Simulation summary

| crystal | space group | case | functional | remark | result | experimental value |
|---|---|---|---|---|---|---|
| Co2PtAl4 | R-3m | - | r2SCAN | - | elastic stiffness constant C33 287.0 GPa; elastic stiffness constant C44 96.01 GPa; Poisson's ratio (Hill) 0.246; longitudinal wave speed cL in a polycrystal 6.364 km/s; transverse elastic wave velocity in the polycrystal 3.694 km/s; Debye temperature from elastic constants 513.5 K | - |
| Mn3Rh5B2 | P4/mbm | - | r2SCAN | - | formation energy -0.5 eV per atom | - |
| Rb(O2)2 | Cmce | - | HSE06 | - | max. abs. magnetic moment per O atom (within atomic spheres) 0.46 μ_B | - |
| low-temperature chromic iodide | - | - | r2SCAN+U+rVV10 and HSE06 | - | electronic dielectric constant 5.85; ionic contribution to the dielectric constant 0.77; index of refraction 2.42; refractive index anisotropy (Δn) 0.318; optical reflectivity at photon energies below Eg 0.172; optical polarizability 20.3 Å³ per formula unit | - |
| InS | R-3m | sheet, 2 layers | r2SCAN+D3(BJ) | - | cleavage energy 0.3 J/m2 | - |
| Ag3 Ca1 | P6_3/mmc | - | r2SCAN | - | unscreened Drude plasma frequency ħω_p 6.16 eV; smallest principal value of unscreened ħω_p 5.96 eV; lowest plasmon energy ħω_pl 3.62 eV; width of the transparent window on the high-energy side of the plasmon 0.00 eV; localised surface plasmon Q factor (−ε1/ε2) for 633 nm light 3.8; percentage of solar radiation absorbed by an opaque slab 14 % | - |
| F6 Fr1 Ta1 | R-3 | - | r2SCAN shifted to the HSE06 gap + SOC | - | direct absorption edge (α = 1 μm⁻¹) 8.17 eV; calculated absorption onset relative to the band gap 0.08 eV; direct absorption edge (α = 10 μm⁻¹) 8.21 eV; 589 nm absorption coefficient due to k-conserving transitions 0.00 per μm; theoretical maximum power conversion efficiency of a 0.5 μm thick solar cell from direct absorption 0.0 % | - |
| PtO2 (platinic oxide) | Pa-3 | (221) surface plane | r2SCAN | - | surface energy 1.9 J/m2 | - |
| Hg2 Mg1 Se3 | Imm2 | Ni_Mg center | r2SCAN+rVV10 with HSE06 band edges | - | PL band width W(300 K) for electron capture by the +1 state 0.28 eV | - |
| Ca1 Co1 Na2 O4 | I-4 | - | r2SCAN+U | - | n-type DOS effective mass 22 m0; 300 K effective density of conduction-band states NC 2.6e+21 cm⁻³; energy of the next same-spin conduction band above the lowest conduction band 0.00 eV; hole effective mass mh* 18 m0; density of states effective mass of holes 14 m0; valence-band effective DOS at 300 K 1.3e+21 cm⁻³ | - |
| HfNbZn2 | P4/mmm | - | r2SCAN | - | nearest-neighbour Hf–Zn distance 2.85 angstrom; nearest-neighbour Nb–Zn distance 2.85 angstrom | - |
| Ca1 Sn1 Zn1 | F-43m | - | WC | - | formation energy -0.5 eV per atom | - |
| Al4 As3 Sb1 | P-43m | As_Sb center, in the growth environment that most promotes this defect | r2SCAN+rVV10 with HSE06 band edges | Its formation energy is below zero at every Fermi level, so either the crystal takes up this defect in bulk, or a competing phase that would limit it isn't listed | defect formation energy E^f for a mid-gap Fermi level -0.25 eV | - |
| H2 Te1 Zr1 | R3m | - | RPA@r2SCAN | - | formation energy -0.6 eV per atom | - |
| murdochite-type Ni6MnO8 | Fm-3m | - | r2SCAN+U | - | effective mass of electrons 1.20 m0 | - |
| Hf1 Pt1 S2 Se2 | P-3m1 | - | HSE06+D3(BJ) | - | lowest optical phonon frequency at Γ (imaginary shown as negative) 30.75 cm-1 | - |
| CsSBr2 | C2 | - | r2SCAN+rVV10 | - | calculated band-gap energy 2.2 eV | - |
| Cu2 Hg1 Pb1 S2 Se2 | Fmm2 | - | SevenNet-0 (machine-learned potential) | - | volume per atom 25 A^3/atom | - |
| Sc3ZnC | Imma | (101) surface | r2SCAN | - | surface energy 1.3 J/m2 | - |
| Ac1 Ba2 O6 Rh1 | C2/m | - | r2SCAN | - | number of electrons in occupied 5p states per Ba atom 5.8; Ba 5p-band center vs. EF (occupied states) -11.90 eV; number of electrons in occupied 4d states per Rh atom 6.6; Rh 4d-band center vs. EF (occupied states) -4.27 eV; number of electrons in occupied 6d states per Ac atom 1.3; Ac 6d-band center vs. EF (occupied states) -3.10 eV | - |
| rock-salt tantalum(IV) carbide | Fm-3m | Zr_Ta center, 1/27 substitution | TM | - | ΔE_sub -0.7 eV | - |
| RbSbCl3F | P1 | - | r2SCAN | - | static dielectric constant 8 | - |
| ScHfN | Cmmm | - | r2SCAN | - | magnetization M 0.0 μB per atom | - |
| CoOF | Pmmn | - | r2SCAN+U+rVV10 | - | formation energy -1.5 eV per atom | - |
| Al1 Au1 Hf1 | P-6m2 | (11-20) surface plane, 11.0 Å thick film | r2SCAN | - | surface energy 1.9 J/m2 | - |
| 3C-carborundum | F-43m | Mg_Si center | HSE06 | - | (+1/0) defect level above the top of the valence band 0.44 eV; (+1/0) defect level below the bottom of the conduction band 1.79 eV; (0/-1) defect level above the top of the valence band 0.88 eV; (0/-1) defect level below the bottom of the conduction band 1.35 eV; (-1/-2) defect level above the top of the valence band 1.28 eV; (-1/-2) defect level below the bottom of the conduction band 0.95 eV | - |
| tetragonal lithium ytterbium tetrafluoride | - | - | r2SCAN | - | 11 component of the elastic stiffness tensor in Voigt notation 136 GPa; 12 component of the elastic stiffness tensor in Voigt notation 57.3 GPa; 13 component of the elastic stiffness tensor in Voigt notation 66.0 GPa; 33 component of the elastic stiffness tensor in Voigt notation 182 GPa; 44 component of the elastic stiffness tensor in Voigt notation 42.3 GPa; 66 component of the elastic stiffness tensor in Voigt notation 20.6 GPa | - |
| La2 Np1 O8 Tl1 | P2/m | - | r2SCAN | - | EFG Vzz (Np) 62.3 ×10²¹ V/m²; EFG asymmetry (Np) 0.02 | - |
| SnSO4 (tin(II) sulfate) | P-1 | - | r2SCAN+rVV10 | - | modulus of elasticity in shear 14.4 GPa; elastic modulus (E) 37.0 GPa; Poisson coefficient 0.28; mass density 4.24 g/cm^3; bulk modulus 26.6 GPa; AU 4.6 | SnSO4 (Pnma): density 4.15 g/cm³ (experimental, not X-ray) |
| Co6 Ge6 Sc1 | Imm2 | - | r2SCAN | - | N_3d(EF) of Sc in states/(eV·Sc atom) 0.33; N_3d(EF) of Co in states/(eV·Co atom) 0.45; N_4s(EF) of Ge in states/(eV·Ge atom) 0.012; N_4p(EF) of Ge in states/(eV·Ge atom) 0.13 | - |
| rock-salt zinc telluride | - | - | LDA | - | density of states within about 0.2 eV of the Fermi energy 0.542 states/eV per atom; average Fermi velocity 6.425 10⁵ m/s | - |
| Pt1 Se2 Sr1 | C2/m | - | r2SCAN | - | volume per atom 27 A^3/atom | - |